Simulation summary

When La<sub>2</sub>CuRhO<sub>6</sub> (P-1) is calculated with r2SCAN+U, the unit cell volume is 249.0 Å³, the number of formula units Z is 2 and the volume per atom is 12.45 Å³.

We ran MACE-MPA-0 (machine-learned potential) on Pd<sub>6</sub>In<sub>2</sub>SnSb (Pmm2) and found that its conventional cell volume (Z = 1) is 195.6 Å³.

We ran MACE-MPA-0 (machine-learned potential) on Pb<sub>6</sub>HgTe<sub>7</sub> (I4/mmm) and found that its cell volume (Z = 2) is 970.3 Å³.

We ran PBE on ThOsSi (P4/nmm) and found that its volume of the unit cell is 124.7 Å³ and its number of atoms in the cell is 6.

When RhZnSb (F-43m) is calculated with r²SCAN, the unit cell volume is 224.3 Å³ and the number of formula units Z is 4.

We ran PBEsol on Co<sub>4</sub>Pt<sub>5</sub>Ni<sub>4</sub> (I4/m) and found that its volume of the unit cell is 322.6 Å³ and its number of formula units Z is 2.

We ran MACE-MPA-0+D3(BJ) (machine-learned potential) on GaAl<sub>2</sub>PSbAs (P1) and found that its volume of the conventional unit cell (Z = 2) is 281.9 Å³ and its volume per atom is 23.49 Å³.

When Rb<sub>2</sub>PbCl<sub>6</sub> (P-3m1) is calculated with optB86b-vdW, the cell volume V is 260.7 Å³ and the number of atoms in the cell is 9.